crystal	space group	system	theory	calculated smallest direct band-gap energy Eg,dir [eV]
K₂AgVS₄	Fddd	based on the r²SCAN-rVV10 crystal structure	HSE06 with spin-orbit coupling	2.40
Na3Cd2ZrO6	C2/m	-	HSE06	0.30